First-principles data

Task: estimate the hybrid DFT (HSE06) result for hexagonal UNi6Ge6 (space group P6/mmm).
Answer: calculated VBM–CBM gap 0.00 eV

Task: estimate the hybrid DFT (HSE06) result for triclinic TaTeO5 (space group P1).
Answer: calculated VBM–CBM gap 3.47 eV

Q: What does HSE06+D3 give for CdI2-type tin diselenide?
A: The calculated VBM–CBM gap is 1.11 eV.
Measurements on it find a band gap of 1.0 eV (CdI2 type (C6), indirect).

Q: What does hybrid DFT (HSE06) give for orthorhombic Ni5In3 (space group Cmmm) (+1.6% biaxial strain in the (010) plane, other dimensions held)?
A: The calculated VBM–CBM gap is 0.00 eV.

Task: estimate the hybrid DFT (HSE06) result for orthorhombic Mn2Cu5Ni5 (space group Pmm2) (1 + 1 superlattice) (remark: not the ground state).
Answer: calculated VBM–CBM gap 0.00 eV

Task: estimate the DSH result for C26H26Cl2N2S3 (space group P-1).
Answer: calculated VBM–CBM gap 2.09 eV

Q: What does OFR2 give for Li2HgSnS2Te2 (space group C2) (+1.8% shear strain between [010] and [001])?
A: The calculated VBM–CBM gap is 1.23 eV.

Task: estimate the hybrid DFT (HSE06) result for monoclinic LaCuMgS3 (space group P2_1/m).
Answer: calculated VBM–CBM gap 1.75 eV

Q: What does hybrid DFT (HSE06) give for tetragonal In2GaAl2P5 (space group I-4m2) (+0.75% shear strain between [110] and [001])?
A: The calculated VBM–CBM gap is 2.21 eV.

Q: What does hybrid DFT (HSE06) give for Ba2ZnBiP (space group P21/m)?
A: The calculated VBM–CBM gap is 0.82 eV.

Q: What does hybrid DFT (HSE06) give for trigonal Al4P2AsSb (11-20) (space group P3m1) (4.0 Å film)?
A: The calculated VBM–CBM gap is 2.54 eV.

Q: What does hybrid DFT (HSE06) give for Cs2PtAs2S6 (space group P-3)?
A: The calculated VBM–CBM gap is 1.57 eV.

Q: What does hybrid DFT (HSE06) give for RbNbH2Cl8 (space group P-1)?
A: The calculated VBM–CBM gap is 3.41 eV.

Q: What does HISS give for tetragonal Ta4Nb4Ni3Pd (space group I4mm)?
A: The calculated VBM–CBM gap is 0.00 eV.

Q: What does DFT (PBEsol) give for tetragonal BeCd3S4 (space group I-42m)?
A: The calculated VBM–CBM gap is 1.63 eV.

Task: estimate the hybrid DFT (HSE06) result for triclinic C25H24AgN8O3P (space group P1).
Answer: calculated VBM–CBM gap 4.49 eV